compound, symmetry, system, method, remark, result
Mn2Ga5, #127, -, r2SCAN, -, calculated band gap 0.00 eV
Nb2CS2/single-layer SnO, -, -, r2SCAN+rVV10 with HSE06 band edges, "this method failed a lab check: a barrier's change between two contacts, against spectra", electron barrier 3.05 eV; hole barrier 0.937 eV
Zr6CoRh2, Amm2, -, r2SCAN, -, mean Bader basin volume (Zr) 17.1 Å³; mean Bader basin volume (Co) 20.3 Å³; mean Bader basin volume (Rh) 25.8 Å³
amorphous Al70Hf22Si8 oxynitride with 34% N, -, -, r2SCAN+rVV10, a learned potential made the glass, density 5.00 g/cm³
BaCaSiO4, #62, -, r2SCAN, -, formation energy -3.28 eV per atom
CaRh4In3, #123, -, r2SCAN, -, volume 17.0 Å³ per atom
SrCaIrZn, #160, -, r2SCAN+rVV10, -, states at Fermi level with spin-orbit coupling 0.79 per eV per atom
Sn6SeS5, #12, -, r2SCAN+rVV10, -, sunlight absorbed by an opaque piece 46 %; daylight through a 10 nm film 13 %; width of hyperbolic range 0.00 eV; mean interband ε2 from 800 to 2500 nm 18
TiWO5, #38, -, MACE-MPA-0 (machine-learned potential), -, lowest optical phonon at the zone centre (negative if imaginary) -364.2 cm⁻¹
Sn6PTe3S2, #12, -, r2SCAN+rVV10, -, interband ε2 (0.5 eV) 17; interband ε2 (0.75 eV) 6.7; interband ε2 (1 eV) 8.5; interband ε2 (1.25 eV) 23; interband ε2 (1.5 eV) 42; interband ε2 (2 eV) 50
SrMg2Sb2O8, #148, (0001) in-plane biaxial strain of +2.25%, HSE06, -, volume 13.8 Å³ per atom
(010)-oriented Os4Al13 surface, #12, "top layer Os4Al13, then Os4Al13", r2SCAN, -, tensile surface stress averaged over directions 2.5 N/m
La5O2NS4, #12, p-type carriers, r2SCAN + SOC, -, Seebeck coefficient at 600 K (doping 1e+18 per cm³) 649 μV/K; Seebeck coefficient at 600 K (doping 1e+19 per cm³) 450 μV/K; Seebeck coefficient at 600 K (doping 1e+20 per cm³) 249 μV/K; Seebeck coefficient at 600 K (doping 1e+21 per cm³) 22 μV/K
(010)-oriented Zr8N2O surface, #12, 7.6 Å thin film, HSE06, doubtful: it includes the strain energy of another functional's geometry, surface energy 2.19 J/m²
Ag2SnSeS2, #36, -, r2SCAN + SOC, "The undoped crystal's own electrons and holes change the coefficient by 10 μV/K or more up to 10¹⁹ per cm³ at 600 K and up to 10²⁰ at 900 K, and the second set's often at heavier doping and lower temperature too. Those values, of which some even have their sign reversed, hang on the gap, and on giving electrons and holes the same relaxation time. r2SCAN usually makes a gap too narrow. HSE06 gives these bands a gap of 1.04 eV", "undoped conductivity over relaxation time (a, 300 K) 0.00029 ×10¹⁸ per Ω m s; undoped conductivity over relaxation time (a, 600 K) 0.064 ×10¹⁸ per Ω m s; undoped conductivity over relaxation time (a, 900 K) 0.44 ×10¹⁸ per Ω m s; undoped conductivity over relaxation time (b, 300 K) 0.00034 ×10¹⁸ per Ω m s; undoped conductivity over relaxation time (b, 600 K) 0.077 ×10¹⁸ per Ω m s; undoped conductivity over relaxation time (b, 900 K) 0.53 ×10¹⁸ per Ω m s"
LaRhPdIn, #164, -, r2SCAN, -, states at the Fermi level per eV per atom of its element (La 5d) 0.71; states at the Fermi level per eV per atom of its element (La 4f) 0.055; states at the Fermi level per eV per atom of its element (Rh 4d) 0.38; states at the Fermi level per eV per atom of its element (Pd 4d) 0.16; states at the Fermi level per eV per atom of its element (In 5s) 0.044; states at the Fermi level per eV per atom of its element (In 5p) 0.49
Ta2Cr4Ge3C3, C2/c, -, r2SCAN, -, mean Bader basin volume (Ta) 12.5 Å³; mean Bader basin volume (Cr) 9.3 Å³; mean Bader basin volume (Ge) 17.9 Å³; mean Bader basin volume (C) 10.8 Å³
Zn2SeS, #115, -, perturbation theory (r2SCAN), -, "electronic permittivity, as AMSET was given it 5.9"
NiPtZn3Sn2, #194, dilute Y impurity, r2SCAN, it replaces Sn; with a chemical potential of -0.09 eV for the replaced atom, heat of solution from its element -1.05 eV
NaZnCrCl6, #163, -, r2SCAN+U, -, volume 22.7 Å³ per atom
Sr2CuO2F, #166, -, PBEsol, without LO-TO splitting, highest zone-center phonon 650 cm⁻¹
amorphous (In2O3)0.58(Ga2O3)0.205(GeO2)0.214, -, -, r2SCAN with HSE06's shift, a learned potential made the glass, refractive index at 633 nm 2.037
BaSrPCl, R3m, -, optB88-vdW, -, elastic constant C33 45.06 GPa; elastic constant C44 23.09 GPa; Poisson's ratio (Hill average) 0.258; longitudinal speed of sound in a polycrystal 4.056 km/s; transverse speed of sound in a polycrystal 2.318 km/s; elastic Debye temperature 240.4 K
Rh2In2Sn, #127, -, r2SCAN, -, states at Fermi level with spin-orbit coupling 0.41 per eV per atom
double perovskite Sr2HoRuO6, -, -, HSE06, 4f levels left out, calculated band gap 2.37 eV
BaPt2Sn2, #129, -, r2SCAN, -, width of hyperbolic range 0.00 eV; mean interband ε2 from 800 to 2500 nm 36
AgIn4Ga5, #5, -, r2SCAN, -, states at the Fermi level per eV per atom of its element (Ag 4d) 0.064; states at the Fermi level per eV per atom of its element (In 5s) 0.10; states at the Fermi level per eV per atom of its element (In 5p) 0.29; states at the Fermi level per eV per atom of its element (Ga 4s) 0.072; states at the Fermi level per eV per atom of its element (Ga 4p) 0.33
perovskite LaErO3, -, -, r2SCAN, without LO-TO splitting, highest zone-center phonon 630 cm⁻¹
Gd5As2O10Br, C2/m, -, r2SCAN, -, quadrupole coupling size (Br) 71.3 MHz; highest NQR line (Br) 36.6 MHz
ScTiRhPt, #216, -, r2SCAN, -, absorption of a small sphere in water (400 to 700 nm) 19 μm²/μm³; absorption of a small sphere in water (700 to 1350 nm) 5.9 μm²/μm³
Zr3Nb3C2N4, P4mm, "neutral Zr vacancy (site 3 of 3), 48-atom cell, from the pure elements", HSE06, doubtful: it includes the strain energy of another functional's geometry, formation energy 3.71 eV
SrYScTe4, P2/m, -, r2SCAN+rVV10, -, "electrons per atom (filled shells, Y 4d) 1.9; electrons per atom (filled shells, Sc 3d) 1.7; electrons per atom (filled shells, Te 5s) 1.8; band centre from the valence band top (filled shells, Te 5s) -10.62 eV; electrons per atom (filled shells, Te 5p) 4.8; band centre from the valence band top (filled shells, Te 5p) -2.20 eV"